In2Al5Sb6As (space group R3m) / r²SCAN / unit cell volume (hexagonal axes): 1265 Å³ / number of formula units Z: 3
Si3Te4 (space group R-3m) / vdW-DF3-opt1 / unit cell volume (hexagonal axes, Z = 3): 535.3 Å³ / volume per atom: 25.49 Å³
LiBOF2 (space group Pna21) / GGA-PBE / unit cell volume: 223.0 Å³ / number of atoms in the cell: 20
Ba4Cr2TaS9 (space group P321) / r²SCAN / unit cell volume (48 atoms): 1161 Å³ / volume per atom: 24.19 Å³
B2 PdAl (space group Pm-3m) / r²SCAN / unit cell volume: 28.41 Å³ / number of atoms in the cell: 2
PbAl2SnO6 (space group I-42m) / SevenNet-0 (machine-learned potential) / unit cell volume: 218.0 Å³ / number of atoms in the cell: 20
Y4Fe4InGa (space group C2/m) / r²SCAN / unit cell volume: 400.1 Å³ / number of formula units Z: 2
GaAl2 (space group I4/mmm) / MS2 / unit cell volume: 99.39 Å³ / number of atoms in the cell: 6